Computed values

Fe3Pt2Mn (P4/mmm) was studied in PET-OMat-S (machine-learned potential), where its stiffness matrix element C44 equals 141.8 GPa.
Al$_{2}$CuIr (P4/mmm) was studied in PET-OMat-S (machine-learned potential), where its stiffness matrix element C44 equals 99.73 GPa, its polycrystalline Poisson's ratio ν (Hill average) equals 0.322, its polycrystalline longitudinal sound velocity equals 5.079 km/s, its aggregate shear-wave velocity V$_{S}$ equals 2.601 km/s and its Debye temperature from elastic constants equals 363.9 K.
Pd$_{2}$LuSi$_{2}$ (I4/mmm) was studied in PET-OMAD-S (machine-learned potential), where its stiffness matrix element C44 equals 54.76 GPa, its polycrystalline Poisson's ratio ν (Hill average) equals 0.357, its polycrystalline longitudinal sound velocity equals 4.586 km/s, its aggregate shear-wave velocity V$_{S}$ equals 2.161 km/s and its Debye temperature from elastic constants equals 285.6 K.
InYAl2N4 (I-4) was studied in PET-MAD-S 1.6 (machine-learned potential), where its stiffness matrix element C44 equals 109.5 GPa, its polycrystalline Poisson's ratio ν (Hill average) equals 0.321, its polycrystalline longitudinal sound velocity equals 7.030 km/s, its aggregate shear-wave velocity V$_{S}$ equals 3.609 km/s and its Debye temperature from elastic constants equals 508.4 K.